DFT results

Formula, Space group, Method, Result
Al5MoRh4, P4/mmm, r2SCAN, DOS within ~0.2 eV of E_F 0.392 states/eV per atom; spin polarization near E_F 22.13 %; G_VRH 101.1 GPa; Hill Young's modulus E_H 260.7 GPa; elastic constant C11 319.5 GPa; elastic constant C12 146.4 GPa
tetragonal Cu2CdGeSe4 (001) on a tetragonal InGaAs2 (001) [zincblende (100)] substrate, -, r²SCAN+rVV10 with HSE06 band edges, valence-band edge of the film above that of the substrate -0.985 eV; conduction-band edge of the film above that of the substrate -0.716 eV
WHg3N4, "I-42m, #121", PBEsol, E_form 0.47 eV atom⁻¹
Au2Zr, "I4/mmm, #139", r2SCAN, E_form -0.64 eV atom⁻¹